rhombohedral Zr₃Ru₄Sb (space group R-3m) / r2SCAN meta-GGA / formation energy per atom -0.61 eV per atom
tetragonal ZrS (space group P4/nmm) / DFT (PBEsol) / formation energy per atom -1.61 eV per atom
Ba4SeSTe2 (space group Pmm2) / PET-OMat-S (machine-learned potential) / formation energy per atom -1.90 eV per atom
hexagonal Sc₆MnSb₂ (space group P-62m) / r2SCAN meta-GGA / formation energy per atom -0.65 eV per atom
trigonal Rb₃CaCd₂F₉ (space group P-3m1) / r2SCAN meta-GGA / formation energy per atom -3.05 eV per atom
CuHSe (space group P-1) / r²SCAN+D3(BJ)+SOC (remark: doubtful: it includes the strain energy of another functional's geometry) / formation energy per atom -0.03 eV per atom
tetragonal CaCd₄Te₅ (space group I-4m2) / r²SCAN+rVV10 / formation energy per atom -0.72 eV per atom
tetragonal Tl₄CdI₆ (space group P4/mnc) / HSE06 hybrid DFT / formation energy per atom -0.74 eV per atom
orthorhombic Y₂FeCo₂ (space group Immm) / r2SCAN meta-GGA / formation energy per atom -0.08 eV per atom
orthorhombic Fe₂Pd (space group Immm) / r2SCAN meta-GGA / formation energy per atom -0.05 eV per atom
orthorhombic ZnGeN₂ / r2SCAN meta-GGA / formation energy per atom -0.32 eV per atom
orthorhombic ScInN₂ (space group Pmc2₁) / HSE06 hybrid DFT / formation energy per atom -0.85 eV per atom
rhombohedral In₇P₃As₄ (space group R3m) / HSE06 hybrid DFT (remark: doubtful: it includes the strain energy of another functional's geometry) / formation energy per atom -0.34 eV per atom
monoclinic W₂Te₃Se (space group Cm) / r²SCAN+rVV10 / formation energy per atom -0.20 eV per atom
orthorhombic SrSn₄ (space group Cmcm) / r2SCAN meta-GGA / formation energy per atom -0.29 eV per atom
L12 Mn3Ge (space group Pm-3m) / r2SCAN meta-GGA / formation energy per atom -0.13 eV per atom
rhombohedral KSbF₆ (space group R-3) / optB88-vdW / formation energy per atom -2.70 eV per atom
Ti6In2O (space group Fm-3m) / DFT (PBEsol) / formation energy per atom -0.80 eV per atom
rhombohedral TlPu₃Br₈ (space group R-3m) / r²SCAN+U / formation energy per atom -1.78 eV per atom
tetragonal Zn₂GeSiP₄ (space group I-4) / DFT-LDA / formation energy per atom -0.28 eV per atom
In2GeS (space group Pmn21) / PET-OMat-S+D3(BJ) (machine-learned potential) / formation energy per atom -0.20 eV per atom
tetragonal TaBeB (space group I-4m2) / r2SCAN meta-GGA / formation energy per atom -0.71 eV per atom
orthorhombic Ba₂GaTeSe₅ (space group Cmc2₁) / r²SCAN+rVV10 / formation energy per atom -1.26 eV per atom
CaYZnSbO6 (space group Pc) / r²SCAN+rVV10 / formation energy per atom -2.65 eV per atom
cubic MgSeO₄·3H₂O (space group P2₁3) / r2SCAN meta-GGA / formation energy per atom -1.25 eV per atom
tetragonal CdNi₂Al (space group P4/mmm) / DFT (PBEsol) / formation energy per atom -0.35 eV per atom
Hf5Co2Au (space group I4/mcm) / r2SCAN meta-GGA / formation energy per atom -0.29 eV per atom
Ca3PdZn8 (space group R-3m) / r2SCAN meta-GGA / formation energy per atom -0.37 eV per atom
Mo2Ge3 (space group I4/mmm) / r²SCAN+SOC / formation energy per atom 0.05 eV per atom
rhombohedral BiMgCo₃O₈ (space group R-3m) / r²SCAN+U / formation energy per atom -1.38 eV per atom
triclinic Ga₂O₂(SeO₃) (space group P-1) / r²SCAN+rVV10 / formation energy per atom -1.60 eV per atom
orthorhombic Ta₂MoVC₄ (space group Pmm2) / RPA@r²SCAN (remark: doubtful: it includes the strain energy of another functional's geometry) / formation energy per atom -0.18 eV per atom